Calculated properties

With DFT-r2SCAN, we obtain for Fe1 Hf3 Ru4 in P4/mmm, no. 123 an interband ε2 (0.5 eV) of 22, an interband ε2 (0.75 eV) of 19, an interband ε2 (1 eV) of 15, an interband ε2 (1.25 eV) of 21, an interband ε2 (1.5 eV) of 23 and an interband ε2 (2 eV) of 26. With r2SCAN+rVV10, we obtain for amorphous Zr58Ta36Ti6 oxide (remark: a learned potential made the glass; this method failed its lab check; its conductivities tend to be low) a Allen-Feldman thermal conductivity at 300 K of 0.883 W/(m K) and a thermal diffusivity at 300 K of 0.365 mm²/s. Calculations on silicon yttrium oxynitride glass (Y/(Si+Y) = 0.14, N/(N+O) = 0.56) with r2SCAN with HSE06's shift (remark: a learned potential made the glass) yield a computed Tauc gap of 4.757 eV and a refractive index at 633 nm of 1.877. With DFT-r2SCAN, we obtain for FePdAl2 in P4/mmm a mean Bader basin volume (Fe) of 18.8 Å³, a mean Bader basin volume (Pd) of 20.7 Å³ and a mean Bader basin volume (Al) of 6.2 Å³. Calculations on Cd2 Pb2 S5 Sn1 in R3m, no. 160 with DFT-HSE06 yield a computed band gap of 1.08 eV. Calculations on Hf₀.₆Ba₀.₃₅Sc₀.₀₅O₁.₆₂₅ glass with r2SCAN+rVV10 (remark: a learned potential made the glass) yield a mean Born charge (Ba) of 2.77 e, a mean Born charge (Hf) of 4.61 e, a mean Born charge (O) of -2.41 e and a mean Born charge (Sc) of 3.51 e. With DFT-r2SCAN, we obtain for Mg5 Pt10 Si16 in F4̄3m, no. 216 a bulk modulus of 142 GPa. Calculations on Ag3 Cu1 Sr2 in Fmmm, no. 69 with DFT-r2SCAN yield an interband ε2 (3 eV) of 4.8 and an interband ε2 (5 eV) of 2.6.